First-principles data

formula, space group, method, result
GeSi2Se6, "P21/c, monoclinic", r2SCAN+rVV10, cell volume 970.6 Å³; number of formula units Z 4
zinc-blende CdS, "F-43m, cubic", Stillinger-Weber (force field), cell volume (8 atoms) 198.7 Å³; volume per atom 24.83 Å³
AlGaAs2, "C2, monoclinic", PET-OMat-S (machine-learned potential), cell volume 568.3 Å³; number of formula units Z 6
AuCa, "Cmcm, orthorhombic", r2SCAN, cell volume 201.2 Å³; number of formula units Z 4
KRbLiSb, "F-43m, cubic", r2SCAN, cell volume (Z = 4) 598.0 Å³
Zn2MgLa, "Amm2, orthorhombic", r2SCAN+SOC, cell volume 187.7 Å³; number of formula units Z 2
Bi2YGd, "R-3m, rhombohedral", PBE, "cell volume (hexagonal axes, 12 atoms) 387.1 Å³"
Mg2SiO4, "P4122, tetragonal", r2SCAN, cell volume 267.4 Å³; number of atoms in the cell 28